DFT results

## M'-TaHoO4
r2SCAN results
upper limit of the phonon spectrum: 833 cm^-1
highest Γ-point LO phonon wavenumber: 833 cm^-1
mean phonon frequency: 363 cm^-1
Θ_D from the first moment of the phonon DOS: 697 K
maximum phonon gap width Δω_max: 0 cm^-1
E_ZPE: 67.6 meV per atom

## LaYCl6 [R-3]
r2SCAN+rVV10 results
electron density-of-states effective mass: 22 m₀
effective density of states at the conduction band edge at 300 K: 2.5e+21 per cm³
energy separation to the next conduction band: 0.02 eV
hole mass: 5.2 m₀
m_h* (DOS): 15 m₀
effective density of states in the valence band at 300 K: 1.5e+21 per cm³

## ordered Cd0.75Zn0.25O [Pmn21], (110) face, top layer Cd, then O and Cd
r2SCAN results
perpendicular relaxation of the outermost cadmium atoms away from the slab's central plane: -0.27 angstrom

## CuBSeS [Cc], point defect Si_{B}
r2SCAN with HSE06 band edges results
luminescence band width at 300 K for capture of a hole by the defect with charge -1: 0.35 eV

## ordered Mg0.25Hg0.75Se [P-43m], point defect Li_{Mg}
HSE06 results
E(-/+) - E_VBM: 0.24 eV
E_CBM - E(-/+): 0.53 eV

## In3Ir2Ba2 [C2/m]
r2SCAN results
absorption cross section per particle volume (C_abs/V) for a small sphere immersed in water, 400 to 700 nm: 17 μm²/μm³
absorption cross section per particle volume (C_abs/V) for a small sphere immersed in water, 700 to 1350 nm: 6.6 μm²/μm³

## TiMg2O3 [R-3m]
HSE06 results
calculated smallest direct gap: 1.15 eV

## C2F4 [P21/c]
HSE06 results
calculated bandgap: 6.63 eV

## Pt2MgLaGe2 [P-3m1]
r2SCAN results
shortest Pt–Ge bond length: 2.52 angstrom
shortest Mg–Pt bond length: 2.85 angstrom
shortest La–Ge bond length: 3.27 angstrom

## IrFe3 [P4/mmm]
r2SCAN results
log-log slope of magnetic moment versus volume: 0.41
bulk modulus B: 217 GPa

## Ga3Fe4Ag5Se12 [I-4]
r2SCAN results
elastic shear modulus: 16 GPa
elastic modulus: 45 GPa

## Mo2CrLiO8 [P-1]
HSE06, on the structure from r2SCAN+U, of the electrons alone, at long wavelengths results
n_max − n_min: 0.062
optical refractive index: 1.941